Computed values

Q: What does anisotropic Eliashberg theory in PBEsol, with spin-orbit coupling give for SrPtSb-type BaPtAs?
A: The superconducting temperature by anisotropic Eliashberg theory, with spin-orbit coupling is 5.7 K.

Q: What does anisotropic Eliashberg theory in PBEsol, with spin-orbit coupling give for ThPo (space group #221)?
A: The superconducting temperature by anisotropic Eliashberg theory, with spin-orbit coupling is 0.0 K.